First-principles data

[r²SCAN] CdSi7Sr4 (space group C2, monoclinic): unit cell volume = 565.0 Å³, number of formula units Z = 2
[r²SCAN] S4Ta3 (space group P6_3/m, hexagonal): unit cell volume = 268.4 Å³, number of atoms in the cell = 14
[GGA-PBEsol] Cs3AsF6 (space group Fm-3m): unit cell volume (40 atoms) = 893.5 Å³
[r²SCAN] Co3PtRuSi10 (space group Imm2, orthorhombic): unit cell volume = 408.0 Å³, number of atoms in the cell = 30, volume per atom = 13.60 Å³
[GGA-PBE] Hf2ZrC2N (space group P-3m1): unit cell volume = 73.97 Å³, number of formula units Z = 1
[optB88-vdW] Bi (space group P4/nmm): unit cell volume = 70.09 Å³, number of atoms in the cell = 2
[GGA-PBEsol] titanium dibromide (space group P-3m1, trigonal) (remark: it relaxed far from the starting structure): unit cell volume (3 atoms) = 70.92 Å³, volume per atom = 23.64 Å³
[PET-OMat-S (machine-learned potential)] LiAuCuAl (space group F-43m): unit cell volume = 226.2 Å³, number of formula units Z = 4
[EAM (force field)] W3Ta4 (space group R3m) (remark: doubtful: it relaxed to a cell whose proportions differ from the given one's by over 8%): unit cell volume (hexagonal axes) = 369.2 Å³, number of formula units Z = 3, volume per atom = 17.58 Å³
[r²SCAN+rVV10] NbSeCl3 (space group P2/c): unit cell volume (Z = 4) = 495.4 Å³
[r²SCAN+rVV10] Al2Ge5O13 (space group P-1, triclinic): unit cell volume = 364.8 Å³, number of formula units Z = 2
[GGA-PBEsol] B4AlSb2PAs2 (space group Imm2): unit cell volume (20 atoms) = 330.6 Å³, volume per atom = 16.53 Å³
[r²SCAN+rVV10] monoclinic niobium ditelluride (space group C2/m, monoclinic): unit cell volume = 479.5 Å³, number of atoms in the cell = 18
[GGA-PBE] AlLa2O7Ta (space group Cmmm, orthorhombic): unit cell volume (Z = 2) = 322.5 Å³, volume per atom = 14.66 Å³
[r²SCAN] iron monoboride (space group Pnma, orthorhombic) (remark: doubtful): unit cell volume = 65.33 Å³, number of atoms in the cell = 8, volume per atom = 8.166 Å³
[optB86b-vdW] LaOSbSe2 (space group P4/nmm, tetragonal): unit cell volume (10 atoms) = 240.0 Å³
[r²SCAN] AlCu2InS2Se2 (space group C2, monoclinic): unit cell volume = 341.3 Å³, number of formula units Z = 2
[r²SCAN+rVV10] Ga3Br5 (space group I41/acd): unit cell volume = 3859 Å³, number of formula units Z = 16, volume per atom = 30.15 Å³
[r²SCANh] BiScSe3 (space group P21/m): unit cell volume (Z = 2) = 280.4 Å³
[GGA-PBEsol] Co2IrSc4 (space group R-3m, rhombohedral): unit cell volume (hexagonal axes, Z = 3) = 355.1 Å³
[r²SCAN+rVV10] 18R-tin(IV) selenide: unit cell volume (hexagonal axes) = 710.4 Å³, number of atoms in the cell = 27
[r²SCAN] La4Ni (space group I4/m, tetragonal): unit cell volume (10 atoms) = 318.7 Å³
[r²SCAN+rVV10] As11P3Sr3 (space group P2_1, monoclinic): unit cell volume = 860.9 Å³, number of atoms in the cell = 34
[r²SCAN+rVV10] yttrium disilicide (space group P4_2/mmc, tetragonal): unit cell volume (12 atoms) = 228.5 Å³, volume per atom = 19.04 Å³
[r²SCAN] Au7Cu5Mg (space group Imm2, orthorhombic): unit cell volume (26 atoms) = 410.0 Å³
[DFT-LDA] BeGa2O4 (space group P21/m): unit cell volume = 154.3 Å³, number of formula units Z = 2, volume per atom = 11.02 Å³
[revPBE+D3] cobalt phosphorus trisulfide (space group C2/m, monoclinic): unit cell volume (20 atoms) = 322.8 Å³, volume per atom = 16.14 Å³
[r²SCAN] AlCa2Rh3Si4 (space group P-4m2, tetragonal): unit cell volume (Z = 1) = 169.4 Å³
[HISS] Ag2In (space group Cmcm, orthorhombic): unit cell volume (Z = 4) = 229.5 Å³
[HSE06+D3] delafossite copper gallium oxide (space group R-3m, rhombohedral): unit cell volume (hexagonal axes, Z = 3) = 128.4 Å³
[r²SCAN] Au2Se3Si (space group P2_1/c, monoclinic): unit cell volume = 625.2 Å³, number of formula units Z = 4, volume per atom = 26.05 Å³
[mBEEF] LaSiZr (space group P4/nmm, tetragonal): unit cell volume (Z = 2) = 148.4 Å³